Computed values

compound & space group & theory & remark & result \\
\hline
MoZnAl2 & I-4m2, no. 119 & SevenNet-0 (machine-learned potential) & - & conventional cell volume (Z = 2) 117.9 Å³ \\
YZr3S6 & C2/m & r2SCAN & - & cell volume V (20 atoms) 430.2 Å³; volume per atom 21.51 Å³ \\
Ba2(H2PO3)2(C2O4) & C2/c, no. 15 & r2SCAN+rVV10 & - & conventional cell volume 976.0 Å³; number of atoms in the cell 80; volume per atom 12.20 Å³ \\
LiZnP & F-43m & r2SCAN+rVV10 & - & cell volume 184.0 Å³; number of formula units Z 4; volume per atom 15.33 Å³ \\
WIr3O8 & Cmmm, no. 65 & revPBE & - & cell volume V 270.3 Å³; number of atoms in the cell 24 \\
La4RuIr & Cmmm & PET-OMat-S (machine-learned potential) & - & cell volume V 397.8 Å³; number of atoms in the cell 12 \\
TlLaO2 & R-3m, no. 166 & r2SCAN+rVV10 & - & cell volume (hexagonal axes, 12 atoms) 227.5 Å³; volume per atom 18.96 Å³ \\
ZnTeO4 & P2/c, no. 13 & r2SCAN & - & unit cell volume (Z = 2) 133.8 Å³ \\
ZrGeO4 & I41/a, no. 88 & LDA & - & cell volume (24 atoms) 243.1 Å³; volume per atom 10.13 Å³ \\
Zr2PdCu3Al2 & P3m1, no. 156 & PBEsol & - & cell volume V (8 atoms) 124.1 Å³ \\
RhZnAs & F-43m & r2SCAN & - & unit cell volume 200.0 Å³; number of formula units Z 4 \\
NbTaMo2 & Fm-3m, no. 225 & PBEsol & - & cell volume 260.9 Å³; number of formula units Z 4 \\
ordered In0.75Al0.25P0.5As0.5 & Cm, no. 8 & PET-OMat-S (machine-learned potential) & - & unit-cell volume (16 atoms) 421.5 Å³ \\
Al2Ga2P3As & P3m1 & LDA & - & volume of the unit cell 163.4 Å³; number of formula units Z 1 \\
CsRbOsO2F4 & Cm & PBEsol & - & cell volume (18 atoms) 317.7 Å³ \\
C6H2Ga2Cl2O4 & P-1, no. 2 & rVV10 & - & unit cell volume (16 atoms) 208.6 Å³; volume per atom 13.04 Å³ \\
AlGa2As3 & I-4m2 & PBE+D3 & - & unit-cell volume 279.1 Å³; number of formula units Z 2 \\
Ti2NbN3 & I4/mmm, no. 139 & LDA & - & cell volume V 114.6 Å³; number of atoms in the cell 12 \\
Mg2RhN2 & I4/mmm, no. 139 & r2SCAN & - & cell volume (10 atoms) 114.7 Å³ \\
ScPS2 & Cm, no. 8 & PET-MAD-S 1.6 (machine-learned potential) & - & cell volume V (Z = 4) 380.1 Å³ \\
YBiS & P4/nmm & r2SCAN+rVV10 & - & unit cell volume (Z = 2) 172.4 Å³; volume per atom 28.74 Å³ \\
Li6NBr3 & Fm-3m, no. 225 & PBE & - & cell volume V (40 atoms) 731.6 Å³ \\
In3GaP4 & Pmm2 & r2SCAN & - & cell volume V 194.3 Å³; number of formula units Z 1 \\
Ba2In2SnN4 & R-3m, no. 166 & r2SCAN & - & cell volume V (hexagonal axes, 27 atoms) 474.4 Å³; volume per atom 17.57 Å³ \\
BaSnHfZrO6 & Fmm2 & PBE & - & cell volume (80 atoms) 1193 Å³ \\
EuCr2O4 & P21/m, no. 11 & r2SCAN+U & - & volume of the unit cell (14 atoms) 173.7 Å³ \\
Hf6Si2P & P-62m, no. 189 & PBEsol & - & unit-cell volume 162.6 Å³; number of formula units Z 1 \\
KNaPtH6 & F-43m, no. 216 & r2SCAN & - & unit cell volume (Z = 4) 466.9 Å³; volume per atom 12.97 Å³ \\
Ag4SbAsS6 & Cm, no. 8 & r2SCAN & - & conventional cell volume 556.1 Å³; number of formula units Z 2; volume per atom 23.17 Å³ \\
Sc2Fe3Si3 & P4/nmm, no. 129 & r2SCAN & - & cell volume (80 atoms) 1194 Å³ \\
Lu2MnIr4As3 & P-4m2, no. 115 & r2SCAN & not the ground state; doubtful & cell volume V 172.4 Å³; number of formula units Z 1 \\
InHf5N4 & C2/m, no. 12 & PET-MAD-S 1.6 (machine-learned potential) & - & unit cell volume (Z = 2) 285.7 Å³ \\